Computed values

We ran r2SCAN+SOC on Ti₅NbAl₂C₄ in P3m1, trigonal and found that its unit-cell volume (Z = 1) is 153.4 Å³.
When Ru₂Al₃ in P3̄m1, trigonal is calculated with PET-OMat-S (machine-learned potential), the unit-cell volume (5 atoms) is 78.29 Å³ and the volume per atom is 15.66 Å³.
When Ti₄Ni₂O in Fd3̄m, cubic is calculated with HSE06+D3, the unit-cell volume is 1363 Å³ and the number of formula units Z is 16.
When La₄Se₃S in Pm3̄m, cubic is calculated with PET-OMAD-S (machine-learned potential), the unit-cell volume is 214.0 Å³, the number of formula units Z is 1 and the volume per atom is 26.75 Å³.
When Cu₂InGaO₄ in P3̄m1, trigonal is calculated with AM05, the unit-cell volume is 98.75 Å³ and the number of formula units Z is 1.
When DyAgHg in P63/mmc is calculated with r2SCAN, the unit-cell volume (Z = 2) is 134.0 Å³.
When RhAg₂Zn₃ in P4/mmm, tetragonal is calculated with PBEsol, the unit-cell volume is 86.98 Å³, the number of atoms in the cell is 6 and the volume per atom is 14.50 Å³.
We ran SCAN on CsCl-type RhFe and found that its unit-cell volume (Z = 1) is 26.73 Å³ and its volume per atom is 13.36 Å³.
We ran SevenNet-0 (machine-learned potential) on K₂SrTa₂O₇ in I4/mmm, tetragonal and found that its unit-cell volume is 355.7 Å³ and its number of formula units Z is 2.
We ran r2SCAN+U+rVV10 on Na₂SrMnI₆ in R3, rhombohedral and found that its unit-cell volume (hexagonal axes, Z = 3) is 1126 Å³.
When NaMgBO₃ in C2/c, monoclinic is calculated with HSE06, the unit-cell volume (Z = 4) is 239.5 Å³.
We ran r2SCAN on CoNiAl₂ in P4/mmm, tetragonal (remark: doubtful) and found that its unit-cell volume (4 atoms) is 46.63 Å³.
When cubic barium tin oxide in Pm3̄m, cubic is calculated with LDA, the unit-cell volume is 68.39 Å³, the number of atoms in the cell is 5 and the volume per atom is 13.68 Å³.
When TbCuSi₂ in Cmcm, orthorhombic is calculated with r2SCAN, the unit-cell volume (Z = 4) is 269.3 Å³ and the volume per atom is 16.83 Å³.
We ran PBEsol on LaInPo in P4/nmm and found that its unit-cell volume is 567.9 Å³ and its number of atoms in the cell is 18.
We ran PBEsol on TaTi₃SiC₂ in Cmcm, orthorhombic and found that its unit-cell volume (Z = 4) is 352.4 Å³.
When CaFe₂HfO₆ in R3, rhombohedral is calculated with MACE-MPA-0 (machine-learned potential) (remark: not the ground state), the unit-cell volume (hexagonal axes, 30 atoms) is 357.9 Å³.
We ran vdW-DF-cx on cubic perovskite cesium lead tribromide and found that its unit-cell volume is 207.5 Å³ and its number of formula units Z is 1.
We ran PBEsol on Sr2PdSn3 in Cm and found that its unit-cell volume is 321.3 Å³ and its number of atoms in the cell is 12.
When BaPdO₃ in P6₃22, hexagonal is calculated with r2SCAN, the unit-cell volume (10 atoms) is 170.8 Å³.
When Ta₃Mo₅ in Amm2, orthorhombic is calculated with PBEsol, the unit-cell volume is 257.4 Å³, the number of atoms in the cell is 16 and the volume per atom is 16.09 Å³.
When CaV4O9 in P4/n is calculated with r2SCAN+U, the unit-cell volume is 345.5 Å³, the number of atoms in the cell is 28 and the volume per atom is 12.34 Å³.
When YAs in P63/mmc is calculated with r2SCAN+rVV10, the unit-cell volume is 119.5 Å³, the number of formula units Z is 2 and the volume per atom is 29.88 Å³.
When ordered NpAs₀.₇₅P₀.₂₅ in Im3̄m, cubic is calculated with PBEsol, the unit-cell volume is 317.8 Å³ and the number of atoms in the cell is 16.
When In₆PAs₅ in Cm, monoclinic is calculated with PET-MAD-S 1.6 (machine-learned potential), the unit-cell volume (24 atoms) is 670.8 Å³.
When Ba₃PbBi₄O₁₂ in P1, triclinic is calculated with r2SCAN, the unit-cell volume is 335.2 Å³, the number of formula units Z is 1 and the volume per atom is 16.76 Å³.
When Ga₃B₃AsSb₅ in Cm, monoclinic is calculated with LDA, the unit-cell volume (24 atoms) is 514.0 Å³.
We ran r2SCAN on BiNb2O6 in C2/m and found that its unit-cell volume (18 atoms) is 256.0 Å³ and its volume per atom is 14.22 Å³.
When Y2PtSb2 in R3m is calculated with r2SCAN, the unit-cell volume (hexagonal axes) is 400.2 Å³ and the number of formula units Z is 3.
When Mo₂CuGa in Pmmm, orthorhombic is calculated with optPBE-vdW, the unit-cell volume is 59.08 Å³, the number of atoms in the cell is 4 and the volume per atom is 14.77 Å³.
We ran r2SCAN on OsRhAl2 in P4/mmm and found that its unit-cell volume (4 atoms) is 53.32 Å³.
When Ti4BN2 in Cmcm is calculated with r2SCAN, the unit-cell volume (Z = 4) is 307.4 Å³ and the volume per atom is 10.98 Å³.